C14 Be2Fe, (0001) surface by r²SCAN → ΔE_ads of undissociated N2 at the r²SCAN level -0.78 eV